Computed values

crystal	method	remark	result
film of a-Sr0.8Al0.2O1.1 on 4H-SiC	r2SCAN with hybrid band edges	a learned potential made the glass	valence band offset Ev(4H-SiC) − Ev(Sr0.8Al0.2O1.1) 1.953 eV
amorphous B2Si2O7 on 4H-SiC	r2SCAN with hybrid band edges	a learned potential made the glass	valence band offset Ev(4H-SiC) − Ev(B2Si2O7) 3.48 eV